SnGaInCdN4 in No. 7 by r2SCAN+rVV10 => total spin moment 0.00 μB per formula unit
Li12MgZn12Ga4Ge16 in I-43m by r²SCAN => magnetic moment 0.00 μB/formula unit
La2AuGe3 in P-6m2 by r²SCAN => magnetic moment 0.00 μB per formula unit
CrMnSbF6 in No. 15 by r2SCAN+U => total spin moment 0.00 μB/formula unit